HSE06 hybrid DFT gives PbMn(SO4)2 (P43212) a largest sphere-integrated Mn moment magnitude of 4.31 μ_B.
HSE06 hybrid DFT predicts that LuNi7O12 (Im-3) has a largest sphere-integrated Ni moment magnitude of 1.10 μ_B.
HSE06 hybrid DFT predicts that Sr10Cu5WMo4O30 (C2/m) has a largest sphere-integrated Cu moment magnitude of 0.77 μ_B.